## tetragonal Sr₃Fe₂O₅Br₂ in I4/mmm
r²SCAN+U+rVV10 results
exfoliation energy normalised by in-plane area: 20.1 meV Å⁻²
per-atom exfoliation energy: 26 meV/atom
ionisation energy of the monolayer: 6.43 eV
electron affinity of the monolayer: 3.79 eV